crystal	space group	system	functional	remark	E_form [eV atom⁻¹]
FePd₂Al₃	P4/mmm	-	optB88-vdW	doubtful: it includes the strain energy of another functional's geometry	-0.7
Ba₂Ni₂Zn	Immm	-	r2SCAN meta-GGA	-	0.0
LaYIr₂AlGa₂	Cm	superlattice with a 2 + 2 repeat	HSE06 hybrid DFT	doubtful: it includes the strain energy of another functional's geometry	-0.9
SrRhAg	Imma	-	r2SCAN meta-GGA	-	-0.2